Calculations on MoN2 (space group P-6m2) with DFT (PBEsol) yield a unit cell volume (Z = 1) of 27.85 Å³.